## Nd5Sb3 [P63/mcm]
r2SCAN results
superconducting temperature at other mu star without 4f moments (0.10): 0.75 K
superconducting temperature at other mu star without 4f moments (0.16): 0.14 K